Computed values

Ba2TlVO6 (R-3)
functional: r2SCAN
remark: doubtful: the cell is unstable against strain in DFT
elastic constant C44: 68.87 GPa
Poisson's ratio (Hill average): 0.294
longitudinal speed of sound in a polycrystal: 5.647 km/s
transverse speed of sound in a polycrystal: 3.051 km/s
elastic Debye temperature: 421.0 K